First-principles data

r²SCAN run on shandite-type Sn2Co3S2 (remark: the magnetic order is undecided) finished: total magnetic moment per formula unit = 1.00 μB
r²SCAN+U run on MnBiF5 [C2/c, monoclinic] finished: total spin moment = 0.00 μB/formula unit
r²SCAN run on GaS (gallium(II) sulfide) [Pnnm, orthorhombic] finished: magnetic moment per formula unit = 0.00 μB
r²SCAN run on Zn3AmAs3 [P63/mmc, hexagonal] finished: magnetic moment = 0.00 μB per formula unit
r²SCAN+rVV10 run on Hf2Te5 [P21/m, monoclinic] finished: total magnetic moment = 0.00 μB per formula unit
r²SCAN run on Pd8Fe [I4/mmm, tetragonal] finished: total magnetic moment = 6.32 μB per formula unit
r²SCAN run on Ca2LiSi2 [P4/mbm, tetragonal] finished: total magnetic moment = 0.00 μB per formula unit
r²SCAN+rVV10 run on Ga2HgSe2 [P-6m2, hexagonal] finished: total spin moment = 0.00 μB per formula unit
r²SCAN run on Ag2PbP2O7 (silver lead pyrophosphate) [P-1, triclinic] finished: total spin moment per formula unit = 0.00 μB
GGA-PBEsol run on RhLi3O4 [Cmmm, orthorhombic] (remark: not the ground state) finished: net magnetic moment = 1.88 μB/formula unit
r²SCAN+rVV10 run on OsO3 (osmium trioxide) [P21/c, monoclinic] finished: total magnetic moment = 0.00 μB per formula unit
r²SCAN+rVV10 run on BaZnGeF [P4/nmm] finished: magnetic moment per formula unit = 0.00 μB
r²SCAN run on IrFeS4 [P21/c, monoclinic] (remark: the magnetic order is undecided) finished: total magnetic moment = 0.43 μB/formula unit
GGA-PBE run on TiS2 (titanium(IV) sulfide) [C2/m, monoclinic] finished: total magnetic moment = 0.00 μB per formula unit
GGA-PBE run on La3Tb2Mg3 [Pn-3m] (remark: 4f moments left out) finished: net moment per formula unit = 0.00 μB
r²SCAN+rVV10 run on KAl2(PO4)2F·4H2O [Pba2] finished: net magnetic moment per formula unit = 0.00 μB
r²SCAN run on CuGeTeO6 [Pc, monoclinic] finished: magnetic moment = 0.00 μB per formula unit
r²SCAN+rVV10 run on La3SbSe3 [P4/nmm, tetragonal] finished: net magnetic moment = 0.00 μB per formula unit
WC run on Cd3MnO4 [Pmmm, orthorhombic] (remark: not the ground state) finished: total spin moment = 4.90 μB/formula unit
r²SCAN run on ZrY2CaO6 [P21, monoclinic] finished: total spin moment = 0.00 μB/formula unit
LDA run on CuRh2 [I4/mcm, tetragonal] (remark: another spin order may be lower) finished: total spin moment per formula unit = 1.31 μB
r²SCAN run on Co6Mn5Ge [Immm, orthorhombic] finished: net moment = 21.00 μB per formula unit
r²SCAN+rVV10 run on Al2Ir2FeMnTi2 [P-4m2, tetragonal] finished: total magnetic moment per formula unit = 4.06 μB
r²SCAN+rVV10 run on Au2HgS2 [C2/m, monoclinic] finished: total spin moment = 0.00 μB/formula unit